With r2SCAN with HSE06 band edges, we obtain for the point defect V_Be in HgBeS2 (Pna21) (in the growth that favours it most) (remark: further charges may be stable) a defect formation energy ΔHD,q (q = +4, EF = EV) of -0.22 eV, a defect formation energy ΔHD,q (q = +2, EF = EV) of 0.28 eV, a defect formation energy ΔHD,q (q = 0, EF = EV) of 1.65 eV and a defect formation energy ΔHD,q (q = -2, EF = EV) of 3.82 eV.

With r2SCAN meta-GGA, we obtain for RbHoO2 (R-3m) a shear modulus μ of 54.3 GPa, an elastic modulus (E) of 136 GPa, a transverse contraction ratio of 0.25, a volumetric mass density of 6.98 g/cm^3, a bulk modulus of 90.5 GPa and a universal anisotropy of 0.81.

With r2SCAN meta-GGA, we obtain for BaRuZn3 (Imma) a volume-normalized absorption cross section of a small nanosphere in water (400–700 nm) of 24 μm²/μm³ and a volume-normalized absorption cross section of a small nanosphere in water (700–1350 nm) of 7.3 μm²/μm³.

Calculations on La3Al2 (Immm) with r2SCAN meta-GGA yield an ε2^inter(3 eV) of 11 and an ε2^inter(5 eV) of 6.8.

Calculations on K5AgO2S (P4/mmm) with r2SCAN meta-GGA yield a r2SCAN gap without SOC of 1.95 eV.

With r2SCAN+rVV10, we obtain for melt-quenched amorphous Sb–S (19 at.% Sb and 81 at.% S) (remark: a learned potential made the glass) a phonon heat capacity Cv(100 K) in the harmonic approximation of 0.289 J g⁻¹ K⁻¹, a phonon heat capacity Cv(150 K) in the harmonic approximation of 0.364 J g⁻¹ K⁻¹, a phonon heat capacity Cv(200 K) in the harmonic approximation of 0.409 J g⁻¹ K⁻¹, a phonon heat capacity Cv(250 K) in the harmonic approximation of 0.438 J g⁻¹ K⁻¹, a phonon heat capacity Cv(300 K) in the harmonic approximation of 0.456 J g⁻¹ K⁻¹ and a phonon heat capacity Cv(400 K) in the harmonic approximation of 0.477 J g⁻¹ K⁻¹.

With r2SCAN meta-GGA, we obtain for WCo7 (Fm-3m) a W-site μ_spin magnitude (incl. SOC) of 0.38 Bohr magnetons and a total spin magnetic moment with spin-orbit coupling of 8.84 μB per formula unit.

Calculations on La3Cr2N6 (I4/mmm) (double counting: following, bands: r2scan, kelvin: 600) with r2SCAN+DMFT at 600 K yield a share of the density of states projected onto magnetic ions at the poorer gap edge in dynamical mean-field theory (0 if there is no gap or a wide band sets it) of 0.00 %.

With r2SCAN meta-GGA, we obtain for PtAg2Zn3 (P4/mmm) a volumetric mass density of 11.14 g/cm^3, an average nearest-neighbor distance ⟨dNN⟩ of 2.701 Å, an a of 2.888 Å, a lattice parameter c of 10.84 Å and an average nearest-neighbor distance at the 12-coordinate Ag site of 2.807 Å.

With HSE06 hybrid DFT, we obtain for the (10-11) facet of Sr3Cr2MoO9 (P-3m1) (SrO termination above CrO2, SrO and MoO2, from the bulk band edges) a surface IP of 5.22 eV.

With r2SCAN meta-GGA, we obtain for NiRu5Ga6 (Immm) a formation energy of -0.36 eV/atom.

With r2SCAN+rVV10, we obtain for TlYHgS3 (Cmcm) an in-plane effective electron mass m*e,∥ of 0.38 m_e, a DOS effective mass md* of the conduction band of 2.4 m_e, a NC (300 K) of 9.6e+19 per cm³, an energy separation to the next conduction band of 0.00 eV, an effective mass of holes of 1.3 m_e and an in-plane hole effective mass of 1.4 m_e.

With r2SCAN meta-GGA, we obtain for the (201) surface of Sc4SeS5 (C2/m) (ending in half a plane of Se over S, from the bulk band edges) a surface IP of 6.33 eV.

Calculations on Ti2IrAl5 (C222) with HSE06 hybrid DFT yield a mean density of states in a window of roughly ±0.2 eV centred on EF of 0.369 states/eV per atom.

Calculations on TmIn3 (110) on a CuInTe2 (110) substrate with r2SCAN+rVV10 (remark: this method failed a lab check: work of separation) yield a separation work of 1.48 J m⁻².

Calculations on Zr5MnFe4 (P4/mmm) with r2SCAN meta-GGA yield a Zr–Fe nearest-neighbor distance of 2.72 Å and a Zr–Mn nearest-neighbor distance of 2.92 Å.

With r2SCAN meta-GGA, we obtain for the (11-20) facet of HfNbMn3Al (P63mc) a vacuum work function of 4.02 eV.

With HSE06 hybrid DFT, we obtain for Sr3BAsO3 (P63/mmc) (on the lattice of Ca3BAsO3) a theoretical min. direct gap of 3.068 eV.

With r2SCAN meta-GGA, we obtain for YNb3S6 (P63/mcm) an electron effective mass of 0.53 m_e.

With DFT (PBEsol), we obtain for the (001) surface of In3Se2S2 (C2/m) (6.6 Å film) a mean density of states in a window of roughly ±0.2 eV centred on EF of 0.298 states/eV per atom.

With HSE06 with r2SCAN's spin-orbit shift, we obtain for a bilayer with SnSe2 on top of Mo0.5W0.5Te2 (remark: unreliable, as it has next to no gap) a theoretical Eg(Mo0.5W0.5Te2) of 1.286 eV and a theoretical Eg(SnSe2) of 1.452 eV.

With r2SCAN meta-GGA, we obtain for Ag2CdSiSSe3 (Cm) (+2% biaxial strain in the (001) plane) a lowest optical phonon frequency at Γ (imaginary shown as negative) of 29.83 cm-1.

Calculations on Y4AlSi3 (Pmm2) with r2SCAN meta-GGA yield an average Bader volume of Y of 17.3 Å³, an average Bader volume of Al of 23.9 Å³ and an average Bader volume of Si of 29.2 Å³.

Calculations on Ba2Au4SnGe3 (P-4m2) with r2SCAN meta-GGA yield a formation energy of -0.55 eV/atom.

With r2SCAN meta-GGA, we obtain for the 155Gd Mössbauer parameters of GdYRu2Si4 (Pm) a δ(Gd) relative to the SmPd3 source of 0.58 mm/s, a gadolinium nuclear quadrupole coupling e²Qq of 1.18 mm/s, a Vzz at the Gd nucleus of 2.68 ×10²¹ V/m² and a ηQ(Gd) of 0.16.

Calculations on Ba2MgP2 (Ibam) with r2SCAN and r2SCAN+rVV10 yield a highest infrared-active longitudinal optical mode frequency of 343 cm-1.

Calculations on Tl3AsO4 (P63) (at 300 K) with r2SCAN meta-GGA yield a grain-interior phonon thermal conductivity parallel to a at 100 nm grain size of 0.42 W m⁻¹ K⁻¹, a single-grain lattice thermal conductivity κl (b axis, 100 nm grain) of 0.42 W m⁻¹ K⁻¹ and a lattice thermal conductivity along the c axis within a single 100 nm grain of 0.88 W m⁻¹ K⁻¹.

Calculations on Li3NiCoMnO6 (C2) with DFT-LDA (remark: in its own antiferromagnetic order) yield a net magnetic moment μ of 0.00 μB per atom.

With r2SCAN meta-GGA, we obtain for Ca3GeS4 (Pmm2) a conduction-band effective mass along c of 0.25 m_e, a me* along a of 0.47 m_e and an electron effective mass along the b axis of 7.8 m_e.

With r2SCAN meta-GGA, we obtain for LaRu2Zn2B (P4/mmm) a bulk modulus K of 135 GPa.

With r2SCAN meta-GGA, we obtain for Y4Al4O11 (P1) an upper bound on the polarization switching barrier of 97.0 meV atom⁻¹, a potential-well depth of the polar phase (upper limit) of 97.0 meV atom⁻¹, an upper bound on the ideal switching field of 2768 MV/cm and an excess energy of the non-polar reference phase over the polar crystal of 97.0 meV atom⁻¹.

With rev-vdW-DF2, we obtain for GaIn3As2Sb2 (Pm) a reflectivity R(λ = 589 nm) of 45.05 %, an index of refraction at 589 nm of 4.545, an extinction coefficient k at 589 nm of 1.529, an index of refraction at 193 nm of 0.813 and an extinction coefficient k at 193 nm of 2.100.